Computed values

According to r2SCAN meta-GGA, the Sc-Ru-Sn compound Sc₂Ru₃Sn₅ in I-43m, No. 217 has a mean atomic volume of 20 Å^3/atom.
At the HSE06 hybrid DFT level, the Ba-Zn compound Ba₂Zn₃ in R-3m, No. 166 shows a mean atomic volume of 35 Å^3/atom.
At the r²SCAN+U level, Br₆Cl₂CoLi₆ in R-3m, No. 166 shows a mean atomic volume of 21 Å^3/atom.
At the r2SCAN meta-GGA level, Zr₃RhAl₃Si₂ (zirconium rhodium aluminum silicide) in P-62m, No. 189 shows a mean atomic volume of 17 Å^3/atom.